DFT results

LaMg2SnGe in I4mm by r²SCAN → enthalpy of formation -0.57 eV atom⁻¹
Sr2CuSbS5 in Cmc2_1 by r²SCAN → calculated direct band gap with SOC 0.23 eV